First-principles data

Within r²SCAN, Te2Tl (space group No. 166) is found to have a conventional cell volume (hexagonal axes) of 650.9 Å³ and a number of formula units Z of 6. KLiTe3Th (space group No. 11) was studied in r2SCAN+rVV10, where its conventional cell volume (Z = 2) equals 427.2 Å³. Bi2Mg3 (space group No. 122) was studied in r²SCAN, where its conventional cell volume equals 627.6 Å³ and its number of atoms in the cell equals 20. CGe5Si10 (space group No. 156) was studied in PET-OMAD-S (machine-learned potential), where its conventional cell volume equals 313.1 Å³ and its number of atoms in the cell equals 16. CoGdIr4 (space group No. 194) was studied in r²SCAN, where its conventional cell volume (Z = 2) equals 201.4 Å³ and its volume per atom equals 16.78 Å³. Within PBE, AlGaS3 (space group No. 12) is found to have a conventional cell volume (20 atoms) of 387.5 Å³ and a volume per atom of 19.38 Å³. YAP (AlO3Y) was studied in HSE06+D3, where its conventional cell volume equals 197.6 Å³ and its number of formula units Z equals 4. Within r²SCAN, Ag2Cl6Li2Mg (space group No. 12) is found to have a conventional cell volume (Z = 2) of 452.3 Å³. Within PBEsol, Al3AsGaP3 (space group No. 6) is found to have a conventional cell volume of 167.7 Å³, a number of formula units Z of 1 and a volume per atom of 20.96 Å³. Within r²SCAN, BaCa2Zn6 (space group No. 191) is found to have a conventional cell volume (9 atoms) of 214.4 Å³. Within r²SCAN, AlPt5P (space group P4/mmm) is found to have a conventional cell volume (Z = 1) of 104.8 Å³ and a volume per atom of 14.97 Å³. Cu4S2TeSe (space group P-6m2) was studied in PBEsol, where its conventional cell volume (8 atoms) equals 129.2 Å³. Within SCAN, LiTaOsGe (space group F-43m) is found to have a conventional cell volume of 222.5 Å³ and a number of atoms in the cell of 16. Within WC, LN-type O3TiZn is found to have a conventional cell volume (hexagonal axes, 30 atoms) of 307.6 Å³ and a volume per atom of 10.25 Å³. MgNb2S4 (space group No. 58) was studied in r²SCAN, where its conventional cell volume equals 253.4 Å³, its number of atoms in the cell equals 14 and its volume per atom equals 18.10 Å³. Within r²SCAN, Hg3Li4Sm (space group No. 63) is found to have a conventional cell volume (Z = 4) of 655.7 Å³ and a volume per atom of 20.49 Å³. Within HSE06+D3, AtI3Si (space group No. 31) is found to have a conventional cell volume of 489.0 Å³ and a number of atoms in the cell of 10. Within BLYP, LuAuTe2 (space group R-3m) is found to have a conventional cell volume (hexagonal axes) of 461.5 Å³ and a number of atoms in the cell of 12. Within PBEsol, Al6CuNiRu2 (space group No. 38) is found to have a conventional cell volume of 266.4 Å³ and a number of formula units Z of 2. Within r²SCAN, CoFe2O4 (space group No. 227) (remark: doubtful) is found to have a conventional cell volume (56 atoms) of 601.4 Å³. Within r²SCAN, Lu4O12Zr3 (space group No. 1) is found to have a conventional cell volume (Z = 1) of 240.3 Å³ and a volume per atom of 12.65 Å³. Within r²SCAN, Pd6TaTi (space group No. 194) is found to have a conventional cell volume of 240.3 Å³, a number of formula units Z of 2 and a volume per atom of 15.02 Å³. AsGa4NP2 (space group No. 115) was studied in AM05, where its conventional cell volume equals 145.5 Å³, its number of atoms in the cell equals 8 and its volume per atom equals 18.19 Å³. Within HSE06, C40 Al2W is found to have a conventional cell volume (9 atoms) of 136.7 Å³. Within r²SCAN, N3NbSr2 (space group No. 36) is found to have a conventional cell volume (Z = 4) of 451.2 Å³. GeNa2S4Sr (space group No. 161) was studied in MS2, where its conventional cell volume (hexagonal axes) equals 3344 Å³ and its number of atoms in the cell equals 144. Within r²SCAN, NbGa2 (space group Cmmm) is found to have a conventional cell volume (Z = 4) of 193.4 Å³ and a volume per atom of 16.12 Å³. AuGeP (space group No. 160) was studied in PBEsol, where its conventional cell volume (hexagonal axes, Z = 3) equals 161.5 Å³ and its volume per atom equals 17.95 Å³. TaTi2 (space group No. 156) was studied in PBEsol, where its conventional cell volume equals 202.5 Å³ and its number of atoms in the cell equals 12. Within SevenNet-l3i5 (machine-learned potential), GeO8Pb2Si (space group No. 12) is found to have a conventional cell volume of 278.9 Å³, a number of formula units Z of 2 and a volume per atom of 11.62 Å³. Within revTPSS, Mn2Pd3 (space group No. 139) is found to have a conventional cell volume of 141.8 Å³ and a number of formula units Z of 2. Within PET-OMat-S (machine-learned potential), AlB3N4 (space group No. 160) is found to have a conventional cell volume (hexagonal axes) of 170.0 Å³ and a number of atoms in the cell of 24.